[r²SCAN] Mg3RuPd2In3 (P-62m): 400–700 nm absorption cross section per volume of a sphere in water in the small-particle limit = 20 μm²/μm³, 700–1350 nm absorption cross section per volume of a sphere in water in the small-particle limit = 4.9 μm²/μm³